Calculated properties

| compound | symmetry | theory | result |
|---|---|---|---|
| rhombohedral MoMnCa2O6 | R3 | r2SCAN | net magnetic moment 0.00 μB/formula unit |
| tetragonal PdOs4Ta12Se2 | I4/mmm | r²SCAN+rVV10 | net moment per formula unit 0.00 μB |
| cubic Pd16Hf6Ge7 | Fm-3m | LDA | total magnetic moment 0.00 μB per formula unit |
| cubic PuRbCs2F6 | Fm-3m | r2SCAN | total spin moment 5.0 μB per formula unit |